DFT results

[an optimally tuned hybrid (PBE-based, with a spin-orbit correction)] Ca2Hf7O16 (R-3): calculated direct–fundamental bandgap difference (optimally tuned hybrid functional) = 0.03 eV
[an optimally tuned hybrid (PBE-based, with a spin-orbit correction)] W3TeS5 (Pm): calculated direct–fundamental bandgap difference (optimally tuned hybrid functional) = 0.31 eV
[an optimally tuned hybrid (PBE-based)] LiBC4N4 (P-43m): calculated direct–fundamental bandgap difference (optimally tuned hybrid functional) = 0.12 eV, optimally tuned αSR = 48.0 %, WF spread Ω for the orbital used to tune the hybrid = 1.40 Å²
[an optimally tuned hybrid (PBE-based, with a spin-orbit correction)] Ag2InAlO4 (P-3m1): calculated direct–fundamental bandgap difference (optimally tuned hybrid functional) = 1.00 eV